Calculated properties

| Compound | Symmetry | Functional | Result |
|---|---|---|---|
| B3CrO6 | P63/m, No. 176 | r²SCAN+U | unit cell volume 219.6 Å³; number of atoms in the cell 20 |
| BIn3P4 | R3m, No. 160 | GGA-PBEsol | cell volume (hexagonal axes, Z = 3) 525.5 Å³; volume per atom 21.89 Å³ |
| B6Co12Ni10Pt | Fm-3m, No. 225 | r²SCAN | unit cell volume (Z = 4) 1136 Å³ |
| AgAlO6Ti2 | Pbam, No. 55 | r²SCAN | unit cell volume (60 atoms) 707.4 Å³ |
| Al3FePd2 | P4/mmm, No. 123 | GGA-PBEsol | cell volume (Z = 1) 79.01 Å³ |
| hexagonal diamond Sn | P63/mmc, No. 194 | GFN1-xTB (tight binding) | cell volume V 138.1 Å³; number of atoms in the cell 4 |
| As2S2SnTe2 | I-4m2, No. 119 | DFT-LDA | unit cell volume (14 atoms) 339.2 Å³ |
| Ca3HgTe6Zn2 | P3m1, No. 156 | DFT-LDA | volume of the conventional unit cell 415.9 Å³; number of formula units Z 1; volume per atom 34.66 Å³ |
| AlGa2In4P7 | Imm2, No. 44 | PET-OMat-S (machine-learned potential) | volume of the unit cell (Z = 2) 668.3 Å³; volume per atom 23.87 Å³ |
| Cu2ZnSiTe2S2 | Fmm2 | r²SCAN | conventional cell volume (Z = 4) 704.6 Å³ |
| cyanospinel C4HgK2N4 | - | revPBE+D3 | cell volume V 2191 Å³; number of formula units Z 8; volume per atom 24.90 Å³ |
| BaLiNb2O6 | P4/mmm, No. 123 | GGA-PBEsol | unit-cell volume (10 atoms) 128.5 Å³ |
| CuLa4Mg | P4/mmm, No. 123 | GGA-PBEsol | cell volume (Z = 1) 169.6 Å³ |
| AlNb2Sn3Zr3 | P63/mcm, No. 193 | r²SCAN | unit-cell volume 364.5 Å³; number of atoms in the cell 18 |
| RbTlPbO3 | P21/m | r²SCAN | conventional cell volume 252.7 Å³; number of atoms in the cell 12 |
| C2GeSnZr2 | I-4m2, No. 119 | PET-OMat-S (machine-learned potential) | unit-cell volume (12 atoms) 236.0 Å³ |
| CuInSnTe4 | I-4 | r²SCAN | unit-cell volume (Z = 2) 465.3 Å³ |
| AsNiS | Pmn21, No. 31 | GGA-PBEsol | unit cell volume 91.31 Å³; number of formula units Z 2 |
| hydroboracite (CaMgB6O8(OH)6·3H2O) | - | r²SCAN | volume of the unit cell 626.8 Å³; number of formula units Z 2; volume per atom 8.470 Å³ |
| SrCuF4 | Cmc21 | r²SCAN+U | conventional cell volume 326.4 Å³; number of atoms in the cell 24 |
| CoIn2Li4Zn | R3m, No. 160 | WC | unit cell volume (hexagonal axes) 367.7 Å³; number of formula units Z 3 |
| Cu3Pt | P63/mmc, No. 194 | r²SCAN+SOC | unit cell volume (Z = 2) 99.86 Å³; volume per atom 12.48 Å³ |
| MnNi2O6Te | R3, No. 146 | r²SCAN | unit cell volume (hexagonal axes, 30 atoms) 322.5 Å³ |
| Hg5Se3Te2 | Imm2, No. 44 | GGA-PBEsol | volume of the conventional unit cell (20 atoms) 623.0 Å³ |
| Cu3Fe2O8 | R3m, No. 160 | r²SCAN | conventional cell volume (hexagonal axes, Z = 3) 408.7 Å³ |
| γ-Ge3N4 | - | r²SCAN | unit-cell volume 556.2 Å³; number of atoms in the cell 56 |
| C2Ta2Zr | P-3m1, No. 164 | r²SCAN | volume of the unit cell (Z = 1) 68.20 Å³; volume per atom 13.64 Å³ |
| La4O12Ti3 | R-3, No. 148 | MACE-MPA-0 (machine-learned potential) | unit cell volume (hexagonal axes, Z = 3) 714.2 Å³ |
| In3GaP4 | P-43m | AM05 | unit-cell volume 195.5 Å³; number of formula units Z 1; volume per atom 24.44 Å³ |
| Hf10MnSb5 | I422, No. 97 | r²SCAN | unit cell volume (32 atoms) 672.6 Å³ |
| Al4BGaSb6 | P3m1, No. 156 | PET-OMAD-S (machine-learned potential) | unit cell volume (12 atoms) 325.0 Å³ |
| CsSi2Ta8Te8 | P4/m, No. 83 | r²SCAN+rVV10 | cell volume V 512.8 Å³; number of atoms in the cell 19 |